Simulation summary

According to DFT (r2SCAN), Ga3Zn2Mg (space group Cmmm, no. 65) has a states at the Fermi level of 0.30 per eV per atom.
According to DFT (r2SCAN), IrCo4Fe (space group P4/mmm, no. 123) has a permittivity at 633 nm (ε1) of -5.6 and a permittivity at 633 nm (ε2) of 16.
According to r²SCAN+rVV10, C7H7LiO4 (space group P21/c, no. 14) has a field gradient Vzz (Li) of 0.073 ×10²¹ V/m², a field gradient's asymmetry (Li) of 0.67, a quadrupole coupling size (Li) of 0.070 MHz and a highest NQR line (Li) of 0.038 MHz.
At the r²SCAN+rVV10 and r²SCAN level, GaInZnTeSe3 (space group P1, no. 1) shows an electron Frohlich coupling of 0.396, an electron polaron binding of 10 meV, an electron polaron mass of 0.17 m_e, a hole Frohlich coupling of 0.756, a hole polaron binding of 19 meV and a mean longitudinal polar phonon of 25 meV.
According to DFT (r2SCAN), Ni5Rh3 (space group I-4m2) has a log moment slope with log volume of 1.04 and a hydrostatic bulk modulus of 223 GPa.
According to DFT (r2SCAN), MoWB8(10-11) surface (space group P-6m2, no. 187) has a surface energy of 3.01 J/m².
At the DFT (r2SCAN) level, Al2Y3B3O12 (space group Ia-3d, no. 230) shows a volume of 9.3 Å³ per atom.
At the DFT (r2SCAN) level, SnAu3Pd12 (space group P4/mmm, no. 123) shows an absorption of a small sphere in water (400 to 700 nm) of 19 μm²/μm³ and an absorption of a small sphere in water (700 to 1350 nm) of 4.0 μm²/μm³.
According to HISS, Zn4SeTe3 (space group R-3m, no. 166) (lattice fixed to that of Sn4SeTe3) has a calculated band gap of 0.00 eV.
According to HSEsol, AlAsTe3 (space group R3m, no. 160) has a calculated band gap of 0.42 eV.
According to rVV10, C4H5F2NO2 (space group P21/c, no. 14) (under 3 GPa pressure) has a calculated smallest direct gap of 5.403 eV.
According to r²SCAN with HSE06 band edges, the point defect C_Sb in AlPd2Ti2Sb (space group I-42d, no. 122) (at the chemical potential limit most favorable to the defect) has a formation energy with Fermi level at valence band top (charge -1) of 6.76 eV.
According to HSE06+SOC, the In0.9375Ga0.0625As0.5625Sb0.4375/GaSb heterojunction, (001) orientation, at the in-plane lattice constant of In0.3125Ga0.6875Sb has an electron barrier from the first layer into the second of 0.537 eV, a hole barrier from the first layer into the second of -0.304 eV, a calculated first layer's gap of 0.063 eV and a calculated second layer's gap of 0.296 eV.
At the DFT (r2SCAN) level, AuCaGe2 (space group Cmcm, no. 63) shows an interband ε2 (0.5 eV) of 59, an interband ε2 (0.75 eV) of 26, an interband ε2 (1 eV) of 19, an interband ε2 (1.25 eV) of 21, an interband ε2 (1.5 eV) of 15 and an interband ε2 (2 eV) of 11.
According to PBEsol+SOC, AgErSi (space group P-62m, no. 189) has a magnetic moment of 0.85 μB per atom.
According to rVV10, PdSe2Cl6 (space group P-1, no. 2) (under 4 GPa pressure) has a lowest optical phonon at the zone centre (negative if imaginary) of 46.98 cm⁻¹.